Calculated properties

DFT-PBEsol gives ordered Zr$_{0.5}$Ti$_{0.5}$NbNi$_2$Si$_4$ [I4mm, no. 107] a formation energy from the elements of -0.67 eV per atom.

DFT (r2SCAN) gives MoPt12Cu3 [P4/mmm] a formation energy from the elements of -0.18 eV per atom.

r²SCAN+rVV10 gives CsAgDyCl5 [C2/c] a formation energy from the elements of -2.11 eV per atom.

optB86b-vdW gives Ti8Ru3Cu5 [P4mm] (remark: doubtful: it includes the strain energy of another functional's geometry) a formation energy from the elements of -0.17 eV per atom.